Simulation summary

Compound; Space group; Case; Theory; Remark; Result
ordered Mg₀.₂Cd₀.₈O; I-4; mobile electrons; r2SCAN with spin–orbit coupling; The undoped crystal's own electrons and holes change the coefficient by 10 μV/K or more up to 10¹⁸ per cm³ at 900 K, and the second set's often at heavier doping and lower temperature too. Those values hang on the gap, and on giving electrons and holes the same relaxation time. r2SCAN usually makes a gap too narrow. HSE06 gives these bands a gap of 1.62 eV; "highest power factor over relaxation time (300 K) 1.5 ×10¹⁰ W/(m K² s); highest power factor over relaxation time (600 K) 4.2 ×10¹⁰ W/(m K² s); highest power factor over relaxation time (900 K) 7.9 ×10¹⁰ W/(m K² s)"
La₂O₅Si; C2/c; mobile holes (h⁺); r2SCAN with spin–orbit coupling; -; "highest power factor over relaxation time (300 K) 8.1 ×10¹⁰ W/(m K² s); highest power factor over relaxation time (600 K) 9.7 ×10¹⁰ W/(m K² s); highest power factor over relaxation time (900 K) 8.9 ×10¹⁰ W/(m K² s)"
Ag₂CdSnS₄ (silver cadmium tin sulfide); Pmn2₁; mobile holes (h⁺); HSE06 with spin–orbit coupling; -; highest power factor over relaxation time (with a coefficient of at least 100 microvolt per K, 300 K) 4.9 ×10¹⁰ W/(m K² s)
BaSiO3; P212121; holes; HSE06 with spin–orbit coupling; The holes are so heavy that they may hop rather than move in bands, which the calculation assumes; "highest power factor over relaxation time (300 K) 12 ×10¹⁰ W/(m K² s); highest power factor over relaxation time (600 K) 17 ×10¹⁰ W/(m K² s); highest power factor over relaxation time (900 K) 17 ×10¹⁰ W/(m K² s)"